According to r2SCAN+D4, SiH3I [P21/c] has a unit cell volume of 392.8 Å³ and a number of atoms in the cell of 20.

At the MACE-MPA-0+D3(BJ) (machine-learned potential) level, AuLaSe2 [No. 7] shows a unit-cell volume (Z = 2) of 241.8 Å³.